{"formula": "rhombohedral nickel bismuth selenide Ni3Bi2Se2", "sg": "R-3m, No. 166", "xc": "r2SCAN", "average Bader volume of Ni [Å3]": 13.0, "average Bader volume of Bi [Å3]": 24.6, "average Bader volume of Se [Å3]": 22.5}
{"formula": "Ca2AlRhO6", "sg": "P21/c", "xc": "r2SCAN", "average Bader volume of Ca [Å3]": 11.0, "average Bader volume of Al [Å3]": 3.1, "average Bader volume of Rh [Å3]": 9.9, "average Bader volume of O [Å3]": 11.9}
{"formula": "BaCuF5", "sg": "C2/m", "xc": "r2SCAN", "average Bader volume of Ba [Å3]": 22.2, "average Bader volume of Cu [Å3]": 7.1, "average Bader volume of F [Å3]": 13.1}
{"formula": "rhombohedral Al2BaAs2O7", "sg": "R32, No. 155", "xc": "r2SCAN", "average Bader volume of Ba [Å3]": 26.0, "average Bader volume of Al [Å3]": 3.5, "average Bader volume of As [Å3]": 20.0, "average Bader volume of O [Å3]": 17.6}
{"formula": "Ni8PdS8", "sg": "Fm-3m", "xc": "r2SCAN", "average Bader volume of Ni [Å3]": 11.2, "average Bader volume of Pd [Å3]": 16.8, "average Bader volume of S [Å3]": 19.1}
{"formula": "tetragonal Sr-Mn-Pt-Sn compound Sr2MnPt4Sn3", "sg": "P-4m2, No. 115", "xc": "r2SCAN", "average Bader volume of Sr [Å3]": 19.0, "average Bader volume of Mn [Å3]": 14.8, "average Bader volume of Pt [Å3]": 27.6, "average Bader volume of Sn [Å3]": 21.0}
{"formula": "hexagonal hafnium gold germanide Hf3Au4Ge2", "sg": "P-62m, No. 189", "xc": "r2SCAN", "average Bader volume of Hf [Å3]": 14.3, "average Bader volume of Au [Å3]": 20.9, "average Bader volume of Ge [Å3]": 18.8}
{"formula": "monoclinic Mn-Co compound MnCo5", "sg": "C2/m, No. 12", "xc": "r2SCAN", "average Bader volume of Mn [Å3]": 10.7, "average Bader volume of Co [Å3]": 11.5}